Computed values

| Formula | Symmetry | Functional | Remark | Result |
|---|---|---|---|---|
| Bi₂SeS₂ | P3̄m1 | r2SCAN+rVV10 | - | total magnetic moment 0.00 μB per formula unit |
| Hf3Zr2Ni2 | C2/c | DFT-r2SCAN | - | total spin moment per formula unit 0.00 μB |
| HfRu3 | Pm-3m | DFT-r2SCAN | doubtful | net moment 0.23 μB per formula unit |
| wolframite-type scandium orthotantalate | - | DFT-r2SCAN | - | net moment per formula unit 0.00 μB |
| B2 NiGa | Pm-3m | DFT-PBE | - | magnetic moment 0.00 μB/formula unit |
| WVAlO₆ | P4₂nm | r2SCAN+U | the magnetic order is undecided | magnetic moment per formula unit 2.00 μB |
| AlGaGe₂Te₂ | R3m | DFT-HSE06 | - | magnetic moment 0.00 μB per formula unit |
| Sc4Os3In | Cmmm | DFT-r2SCAN | - | magnetic moment 0.00 μB/formula unit |